Calculated properties

Compound, Symmetry, Theory, Wavelength at the reflectance minimum [nm], R at the reflectance dip [%]
double perovskite Ba2ZnOsO6, -, r²SCAN, 390, 21
Cs2TlTeSe, P2_1/m, r2SCAN+rVV10, 690, 15